Calculated properties

crystal  space group  functional  result
L12 NiPt3  #221  r2SCAN  unit cell volume (4 atoms) 57.12 Å³
FeCoNi2  #123  r2SCAN  volume of the conventional unit cell 43.88 Å³; number of formula units Z 1
CdGa2S4  P-42m  PET-MAD-S 1.6 (machine-learned potential)  unit cell volume (7 atoms) 159.2 Å³; volume per atom 22.74 Å³
Cd2SSe  #115  CHGNet 0.3.0 (machine-learned potential)  unit cell volume (4 atoms) 111.9 Å³; volume per atom 27.96 Å³